Simulation summary

crystal	symmetry	system	method	remark	result
rhombohedral Zr2GaB	R-3m	ε_biax = +1% in the (11-20) plane, all other strains zero	optB88-vdW	-	electronic DOS in a window of about ±0.2 eV centered on the Fermi energy 0.530 states/eV per atom; average Fermi velocity 4.174 10⁵ m/s
Pt3Ag2	-	(0001) film, about 12 Å thick, with Cu for the outermost Pt	hybrid DFT (HSE06)	-	electronic DOS in a window of about ±0.2 eV centered on the Fermi energy 0.272 states/eV per atom
orthorhombic VW3CN3	Pmm2	-	r2SCAN+SOC	-	electronic DOS in a window of about ±0.2 eV centered on the Fermi energy 0.401 states/eV per atom
orthorhombic HfWGa	Imma	-	HISS	-	electronic DOS in a window of about ±0.2 eV centered on the Fermi energy 0.528 states/eV per atom
tetragonal La2Ni2Ga(100)	P4/mbm	3.6-Å-thick slab	DFT-PBEsol	doubtful	electronic DOS in a window of about ±0.2 eV centered on the Fermi energy 0.758 states/eV per atom
hexagonal Sc2Y	P6/mmm	-	OFR2	-	electronic DOS in a window of about ±0.2 eV centered on the Fermi energy 2.118 states/eV per atom; average Fermi velocity 1.983 10⁵ m/s
Zr4PdSi4	C2/m	-	DFT (r2SCAN)	-	electronic DOS in a window of about ±0.2 eV centered on the Fermi energy 0.520 states/eV per atom
SrAuSe2	C2/m	-	DFT (LDA)	doubtful: the cells may differ in a second way, such as a distortion that only some of them made, so their differences needn't come from the stated change	electronic DOS in a window of about ±0.2 eV centered on the Fermi energy 0.759 states/eV per atom; average Fermi velocity 3.025 10⁵ m/s
tetragonal WFe5Al4	P4/mmm	-	DFT-PBEsol	-	electronic DOS in a window of about ±0.2 eV centered on the Fermi energy 0.944 states/eV per atom; spin polarization around the Fermi energy -50.92 %; Voigt–Reuss–Hill shear modulus 103.8 GPa; modulus of elasticity (Hill average) 266.1 GPa; C11 282.4 GPa; C12 150.2 GPa
hexagonal MnSn(10-10)	P6/mmm	7.7-Å-thick slab	HISS	-	electronic DOS in a window of about ±0.2 eV centered on the Fermi energy 0.372 states/eV per atom; spin polarization around the Fermi energy -17.27 %; largest local magnetic moment (spin contribution) 4.316 μ_B
monoclinic Cs2TaF2Br4(110)	C2/m	6.1-Å-thick slab	DFT-PBEsol	-	electronic DOS in a window of about ±0.2 eV centered on the Fermi energy 0.549 states/eV per atom
cubic MgHfPtZn	F-43m	ε_biax = +1.5% in the (001) plane, all other strains zero	DFT-PBEsol	-	electronic DOS in a window of about ±0.2 eV centered on the Fermi energy 0.467 states/eV per atom; average Fermi velocity 4.334 10⁵ m/s; strain energy per atom 6.357 meV per atom; mean in-plane stress σ∥ (positive = tensile) 3.931 GPa